Computed values

trigonal MoNb$_{3}$C$_{2}$N$_{2}$ (P3m1) | RPA@r2SCAN | formation energy: -0.71 eV per atom
rhombohedral Ag$_{3}$Co$_{4}$ (R$\bar{3}$m), +1.5% strain along [11$\bar{2}$0], no Poisson relaxation | EAM (force field) | energy relative to the unstrained cell: 2.153 meV/atom | uniaxial stress, positive in tension: 3.264 GPa
orthorhombic AlGa$_{3}$In$_{2}$As$_{6}$ (C222), under biaxial strain of +3% in the (001) plane, other dimensions fixed | HSE | mean distance to the nearest neighbour: 2.543 Å | shortest distance from Al to its first shell of neighbours: 2.513 Å | longest distance from Al to its first shell of neighbours: 2.513 Å
CdZnGeSiAs4 (I-4), wavelength: 630, thickness: 500, diameter: 5, bias: 0, gap: HSE06, bands: semilocal | AMSET (on r2SCAN's bands) | mobility of electrons in the photodiode: 4938.8 cm²/(V s) | mobility of holes in the photodiode: 536.8 cm²/(V s)